1. LiFe(HPO3)2 in I-42d: r²SCAN+U shifted to the HSE06 gap direct absorption edge (α = 1 μm⁻¹) 4.14 eV, calculated absorption edge offset above E$_{g}$ 0.01 eV, direct absorption edge (α = 10 μm⁻¹) 4.21 eV, α at 589 nm (direct transitions only) 0.00 per μm, maximum theoretical PV efficiency for a 0.5-micrometer-thick absorber (direct absorption only) 0.0 %
2. Y-Sc-Zr compound YSc$_{6}$Zr in P-6m2, no. 187: DFT-r2SCAN ε$_{2}$ at 0.5 eV excluding the intraband (Drude) term 48, ε$_{2}$ at 0.75 eV excluding the intraband (Drude) term 27, ε$_{2}$ at 1 eV excluding the intraband (Drude) term 25, ε$_{2}$ at 1.25 eV excluding the intraband (Drude) term 24, ε$_{2}$ at 1.5 eV excluding the intraband (Drude) term 23, ε$_{2}$ at 2 eV excluding the intraband (Drude) term 21
3. CaAg2TiS4 in I-42m: DFT-r2SCAN ΔE$_{hull}$ 69 meV per atom, cohesive energy 4.20 eV per atom, volumetric mass density 3.70 g cm⁻³
4. CaVTeO$_{6}$ in P-31c, no. 163: DFT-r2SCAN maximum spin moment within an atomic sphere 0.77 μB
5. strontium thorium bromide (SrThBr$_{6}$) in Pmma, no. 51: r²SCAN+rVV10 and r²SCAN electron polaron coupling constant α 8.66, Fröhlich polaron coupling constant for holes 4.96, polaron binding energy E$_{p}$ (holes) 111 meV, effective longitudinal optical phonon frequency 21 meV
6. magnesium hafnate in R3c, no. 161: DFT-r2SCAN ΔE$_{hull}$ 32 meV per atom, cohesive energy 6.76 eV per atom, volumetric mass density 7.33 g cm⁻³, energy of formation including the spin-orbit interaction -3.436 eV per atom
7. barium platinum germanide (BaPtGe) in P2$_{1}$3, no. 198: the Boltzmann equation for a metal (on r²SCAN's electron-phonon coupling, with PBEsol's spin-orbit correction) conduction-electron mean free path at 300 K calculated with r2SCAN plus any correction for spin-orbit interaction 12.0 nm, phonon contribution to the electrical resistivity at 300 K 40.74 μΩ·cm, r2SCAN resistivity of a square wire of width 8 nm at 300 K, including any spin-orbit correction 87.5 μΩ·cm, electron Drude lifetime τ$_{D}$ at T = 300 K from r2SCAN, with spin–orbit correction if any 22.8 fs, maximum-to-minimum directional resistivity ratio from r2SCAN with any spin-orbit coupling correction 1.00, ρ$_{ph}$(300 K) along the best-conducting direction (r2SCAN, SOC-corrected where applicable) 40.74 μΩ·cm
8. Cd$_{2}$Zn$_{2}$S$_{3}$Se in Cmm2, no. 35, uniaxial strain ∥ [010]: +3.6%: DFT-r2SCAN minimum optical phonon frequency ω$_{min}$ at the Γ point (imaginary modes negative) 53.85 cm⁻¹, ⟨ε$_{∞}$⟩ 5.771, directionally averaged long-wavelength refractive index 2.402
9. NiPdCuZn in F-43m: DFT-r2SCAN K$_{0}$ 175 GPa
10. YbSbI$_{6}$ in C2, no. 5: DFT-HSE06 maximum absolute local magnetic moment on Yb (atomic-sphere integration) 0.96 μB
11. scandium chromium vanadium oxide (ScCr$_{2}$VO$_{6}$) in R3, no. 146, for T = 300 K: r²SCAN+U cubic force at classical thermal amplitudes (% of harmonic) 14, percent 4-phonon contribution to τ⁻¹ of heat-carrying phonons 2, wave-like tunneling share of κ$_{L}$ in percent 2
12. cesium gold tantalum sulfide (Cs$_{2}$AuTaS$_{4}$) in Fddd, no. 70: r²SCAN+rVV10 electron density-of-states effective mass 2.2 m₀, effective density of states in the conduction band at 300 K 8.1e+19 per cm³, energy of the next conduction band above the lowest one 0.00 eV, effective mass of holes 2.1 m₀, hole DOS mass m$_{dh}$ 4.9 m₀, effective density of states in the valence band at 300 K 2.7e+20 per cm³
13. LaAlTeO$_{6}$ in P-31c, no. 163, hole transport: r²SCAN + spin-orbit coupling Seebeck coefficient at 900 K and a carrier concentration of 1e+18 cm⁻³ 873 uV/K, Seebeck coefficient at 900 K and a carrier concentration of 1e+19 cm⁻³ 675 uV/K, Seebeck coefficient at 900 K and a carrier concentration of 1e+20 cm⁻³ 477 uV/K, Seebeck coefficient at 900 K and a carrier concentration of 1e+21 cm⁻³ 279 uV/K
14. tin tungsten sulfide (Sn$_{11}$WS$_{24}$) in R-3, no. 148: HSE06+D3 volumetric mass density 4.82 g cm⁻³
15. sodium tetrafluoroaluminate in Cmcm, no. 63: DFT-HSE06 calculated bandgap 9.2 eV
16. ordered Cs$_{0.5}$Rb$_{2.5}$Bi in P3m1, no. 156: r²SCAN+rVV10 ΔE$_{hull}$ 19 meV per atom, cohesive energy 1.74 eV per atom, volumetric mass density 3.96 g cm⁻³, energy of formation including the spin-orbit interaction -0.481 eV per atom